DFT results

At the HSE06+SOC level, p-type conduction in cubic potassium hydride [Fm3̄m] shows a Seebeck coefficient at 300 K and a carrier concentration of 1e+18 cm⁻³ of 770 μV K⁻¹, a Seebeck coefficient at 300 K and a carrier concentration of 1e+19 cm⁻³ of 571 μV K⁻¹, a Seebeck coefficient at 300 K and a carrier concentration of 1e+20 cm⁻³ of 375 μV K⁻¹ and a Seebeck coefficient at 300 K and a carrier concentration of 1e+21 cm⁻³ of 192 μV K⁻¹.
At the r2SCAN+SOC level, p-type conduction in monoclinic MgCuYTe₃ [P2₁/m] (remark: The undoped crystal's own electrons and holes change the coefficient by 10 μV/K or more up to 10¹⁸ per cm³ at 600 K and up to 10¹⁹ at 900 K, and the second set's often at heavier doping and lower temperature too. Those values hang on the gap, and on giving electrons and holes the same relaxation time. r2SCAN usually makes a gap too narrow. HSE06 gives these bands a gap of 0.88 eV) shows a Seebeck coefficient at 300 K and a carrier concentration of 1e+18 cm⁻³ of 430 μV K⁻¹, a Seebeck coefficient at 300 K and a carrier concentration of 1e+19 cm⁻³ of 240 μV K⁻¹ and a Seebeck coefficient at 300 K and a carrier concentration of 1e+20 cm⁻³ of 95 μV K⁻¹.
At the r2SCAN+SOC level, n-type carriers in cubic SnMg₆O₈ [Fm3̄m] shows a Seebeck coefficient at 300 K and a carrier concentration of 1e+18 cm⁻³ of -364 μV K⁻¹, a Seebeck coefficient at 300 K and a carrier concentration of 1e+19 cm⁻³ of -177 μV K⁻¹ and a Seebeck coefficient at 300 K and a carrier concentration of 1e+20 cm⁻³ of -51 μV K⁻¹.
At the HSE06+SOC level, p-type conduction in orthorhombic copper gallium sulfide [Pmn2₁] shows a Seebeck coefficient at 300 K and a carrier concentration of 1e+18 cm⁻³ of 510 μV K⁻¹, a Seebeck coefficient at 300 K and a carrier concentration of 1e+19 cm⁻³ of 314 μV K⁻¹, a Seebeck coefficient at 300 K and a carrier concentration of 1e+20 cm⁻³ of 135 μV K⁻¹ and a Seebeck coefficient at 300 K and a carrier concentration of 1e+21 cm⁻³ of 20 μV K⁻¹.